When PdNi2 (space group P-3m1, no. 164) is calculated with MACE-MPA-0 (machine-learned potential), the unit cell volume is 37.89 Å³ and the number of formula units Z is 1. When Sr2LaRuO6 (space group P4/mmm) is calculated with PBEsol, the cell volume is 153.2 Å³ and the number of atoms in the cell is 10.